First-principles data

Compound & Space group & lab value & Theory & Remark & Result \\
\hline
orthorhombic CsCuO (cesium copper oxide) & Cmcm & - & r2SCAN+rVV10 & - & energy above the convex hull 0.0 meV per atom; cohesive energy (E$_{coh}$) 3.68 eV/atom; density 4.67 g/cm3 \\
monoclinic K$_{3}$AgF$_{7}$ (potassium silver fluoride) & Cm & - & r2SCAN & - & energy above the convex hull 43 meV per atom; cohesive energy (E$_{coh}$) 3.19 eV/atom; density 3.22 g/cm3 \\
rhombohedral KSr$_{3}$RhO$_{6}$ (potassium strontium rhodium oxide) & R$\bar{3}$c & - & r2SCAN & - & energy above the convex hull 0.0 meV per atom; cohesive energy (E$_{coh}$) 4.81 eV/atom; density 5.12 g/cm3 \\
orthorhombic LiBaHoTe$_{3}$ (lithium barium holmium telluride) & Cmcm & - & r2SCAN+rVV10 & 4f levels left out & energy above the convex hull 0.0 meV per atom; density 6.05 g/cm3; heat of formation with spin-orbit effects included -1.722 eV/atom \\
monoclinic TlNbP$_{2}$O$_{8}$ & C2/m & - & r2SCAN & - & energy above the convex hull 0.0 meV per atom; cohesive energy (E$_{coh}$) 5.57 eV/atom; density 4.28 g/cm3; heat of formation with spin-orbit effects included -2.386 eV/atom \\
orthorhombic Na$_{3}$Eu$_{2}$B$_{3}$O$_{9}$ & Amm2 & - & r2SCAN & - & energy above the convex hull 15 meV per atom; cohesive energy (E$_{coh}$) 5.71 eV/atom; density 4.64 g/cm3 \\
BaAgInP2 & C2/m & - & r2SCAN+rVV10 & - & energy above the convex hull 99 meV per atom; cohesive energy (E$_{coh}$) 3.62 eV/atom; density 5.36 g/cm3 \\
tetragonal BeSr$_{2}$Si$_{2}$O$_{7}$ & P$\bar{4}$2$_{1}$m & - & r2SCAN & - & energy above the convex hull 2 meV per atom; cohesive energy (E$_{coh}$) 6.27 eV/atom; density 3.90 g/cm3 \\
triclinic C$_{19}$H$_{14}$Cl$_{2}$O$_{2}$ & P$\bar{1}$ & - & r2SCAN+rVV10 & - & energy above the convex hull 346 meV per atom; cohesive energy (E$_{coh}$) 5.05 eV/atom; density 1.50 g/cm3 \\
monoclinic BeSb$_{2}$ (beryllium antimonide) & C2/c & - & r2SCAN+rVV10 & - & energy above the convex hull 7 meV per atom; cohesive energy (E$_{coh}$) 3.15 eV/atom; density 5.41 g/cm3; heat of formation with spin-orbit effects included 0.008 eV/atom \\
cubic RhIn$_{7}$GeO$_{8}$ & F$\bar{4}$3m & - & r2SCAN & - & energy above the convex hull 0.0 meV per atom; cohesive energy (E$_{coh}$) 4.41 eV/atom; density 7.05 g/cm3 \\
orthorhombic SrTa$_{2}$N$_{4}$ (strontium tantalum nitride) & Cmcm & - & r2SCAN & - & energy above the convex hull 3 meV per atom; cohesive energy (E$_{coh}$) 6.57 eV/atom; density 9.57 g/cm3; heat of formation with spin-orbit effects included -1.301 eV/atom \\
orthorhombic C$_{4}$H$_{11}$NO$_{4}$ & Pca2$_{1}$ & - & r2SCAN+rVV10 & - & energy above the convex hull 275 meV per atom; cohesive energy (E$_{coh}$) 4.08 eV/atom; density 1.46 g/cm3 \\
baddeleyite-type scandium oxyfluoride & - & - & r2SCAN & - & energy above the convex hull 0.0 meV per atom; cohesive energy (E$_{coh}$) 6.66 eV/atom; density 3.87 g/cm3 \\
tetragonal SrMn$_{2}$As$_{2}$ (strontium manganese arsenide) & I4/mmm & - & r2SCAN & - & energy above the convex hull 0.0 meV per atom; cohesive energy (E$_{coh}$) 3.72 eV/atom; density 5.28 g/cm3 \\
Mg14ZnCoO16 & Pmmm & - & r2SCAN+U & - & energy above the convex hull 6 meV per atom; density 4.00 g/cm3 \\
monoclinic Cs$_{5}$InBr$_{6}$ (cesium indium bromide) & C2/m & - & r2SCAN+rVV10 & - & energy above the convex hull 62 meV per atom; cohesive energy (E$_{coh}$) 3.07 eV/atom; density 3.88 g/cm3 \\
monoclinic CsIn$_{4}$Cl$_{5}$ (cesium indium chloride) & C2/m & - & r2SCAN+rVV10 & - & energy above the convex hull 120 meV per atom; cohesive energy (E$_{coh}$) 2.98 eV/atom; density 3.84 g/cm3 \\
orthorhombic BaCaCdSe$_{3}$ (barium calcium cadmium selenide) & Cmcm & - & r2SCAN+rVV10 & - & energy above the convex hull 40 meV per atom; cohesive energy (E$_{coh}$) 4.11 eV/atom; density 5.14 g/cm3 \\
trigonal Sr$_{3}$Mg$_{2}$Cu$_{2}$Sb$_{4}$ (strontium magnesium copper antimonide) & P$\bar{3}$m1 & - & r2SCAN+rVV10 & - & energy above the convex hull 11 meV per atom; cohesive energy (E$_{coh}$) 3.49 eV/atom; density 5.09 g/cm3; heat of formation with spin-orbit effects included -0.865 eV/atom \\
NaMnF3 & R3c & NaMnF3 (Pnma): density = 3.492 g/cm³ (X-ray density) & r2SCAN+U & - & energy above the convex hull 0.0 meV per atom; density 3.44 g/cm3 \\
monoclinic MnSn$_{3}$S$_{6}$ (manganese tin sulfide) & P2$_{1}$/m & - & r2SCAN & - & energy above the convex hull 56 meV per atom; cohesive energy (E$_{coh}$) 3.64 eV/atom; density 4.47 g/cm3; heat of formation with spin-orbit effects included -0.555 eV/atom \\
trigonal CsMgCoH$_{6}$ (cesium magnesium cobalt hydride) & P312 & - & r2SCAN & - & energy above the convex hull 0.0 meV per atom; cohesive energy (E$_{coh}$) 2.62 eV/atom; density 3.10 g/cm3 \\
monoclinic NbFeNiO$_{4}$F$_{2}$ & Pm & - & r2SCAN+U & - & energy above the convex hull 33 meV per atom; density 5.09 g/cm3 \\